intermetallic Co2Al3 in I4/mmm, tetragonal, under 4.5 GPa pressure by DFT-PBEsol -> magnetization M 0.2 μ_B/atom
CoNi4Be8 in I-42m by DFT (r2SCAN) -> magnetization M 0.0 μ_B/atom
SrFeO2 in Cmcm by DFT (r2SCAN) -> magnetization M 0.0 μ_B/atom
Mn6NiPdN2 in P4/mmm by DFT (r2SCAN) -> magnetization M 0.0 μ_B/atom
Y2CoNi4Si3 (yttrium cobalt nickel silicide) in P-4m2, tetragonal, uniaxially strained by -1% along [100] by TPSS -> magnetization M 0.2 μ_B/atom
Ac2SbTe in P4/mmm, tetragonal by r2SCAN+rVV10 -> magnetization M 0.0 μ_B/atom
β-cobalt pyrophosphate, up-up-down spin configuration by DFT-PBEsol -> magnetization M 0.2 μ_B/atom
Ti2GaB2 (titanium gallium boride) in P-6m2, hexagonal by DFT-PBEsol -> magnetization M 0.0 μ_B/atom
intermetallic CoNiPt4 in P3m1, trigonal by DFT (r2SCAN) (remark: the magnetic order is undecided) -> magnetization M 0.0 μ_B/atom
V4O5 (vanadium oxide) in I4/m, tetragonal, keeping the Ti4O5 lattice by hybrid DFT (HSE06) -> magnetization M 1.1 μ_B/atom
Mg3VO4 (magnesium vanadium oxide) in R-3m, rhombohedral by DFT (r2SCAN) -> magnetization M 0.0 μ_B/atom
In15Ag16GdSe16S16 in P2, monoclinic by r2SCAN+rVV10 (remark: the magnetic order is undecided) -> magnetization M 0.1 μ_B/atom
Si2Te in Cmcm, orthorhombic by r2SCAN+rVV10 -> magnetization M 0.0 μ_B/atom
intermetallic V8Cr2Mn in C2/m, monoclinic by DFT (r2SCAN) -> magnetization M 0.2 μ_B/atom
holmium orthoferrite (HoFeO3) by r2SCAN+rVV10 (remark: 4f moments left out) -> magnetization M 0.0 μ_B/atom [observed: saturation moment per atom = 0.0082 μB (orthoferrite, in a saturating field, weak ferromagnetic moment of canted antiferromagnet)]
Ga5As3S3 in Pmm2, orthorhombic by r2SCAN+rVV10 -> magnetization M 0.0 μ_B/atom